1. Ti5Bi4 (I4/m): DFT (r2SCAN) d ln μ/d ln V of the magnetic moment μ 1.18, incompressibility K 55.3 GPa
2. Ni3S (C2/m): DFT (r2SCAN) d ln μ/d ln V of the magnetic moment μ 4.30, incompressibility K 150 GPa
3. NiTeSe2 (R-3m): DFT (r2SCAN) d ln μ/d ln V of the magnetic moment μ 1.55, incompressibility K 67.2 GPa
4. EuAu2Ge2 (I4/mmm): DFT (r2SCAN) d ln μ/d ln V of the magnetic moment μ 0.04, incompressibility K 82.8 GPa
5. Sc6InS3 (P2_1/m): DFT (r2SCAN) d ln μ/d ln V of the magnetic moment μ 0.85, incompressibility K 76.1 GPa
6. V3Se4 (C2/m): DFT (r2SCAN) d ln μ/d ln V of the magnetic moment μ 0.53, incompressibility K 71.0 GPa
7. LiPd7 (Fm-3m): DFT (r2SCAN) d ln μ/d ln V of the magnetic moment μ 4.89, incompressibility K 160 GPa
8. Ca2PtScO6 (P2_1/c): DFT (r2SCAN) d ln μ/d ln V of the magnetic moment μ 0.11, incompressibility K 168 GPa
9. Y6ZnIn2 (P-62m): DFT (r2SCAN) d ln μ/d ln V of the magnetic moment μ 0.10, incompressibility K 55.4 GPa
10. Tb2CoGe2 (C2/m): DFT (r2SCAN) (remark: 4f moments left out) d ln μ/d ln V of the magnetic moment μ 3.32, incompressibility K 88.9 GPa
11. La2Mn3FeSi4 (P-4m2): DFT (r2SCAN) d ln μ/d ln V of the magnetic moment μ 1.15, incompressibility K 90.3 GPa
12. YHf2Co3 (P4/mmm): DFT (r2SCAN) d ln μ/d ln V of the magnetic moment μ 1.49, incompressibility K 125 GPa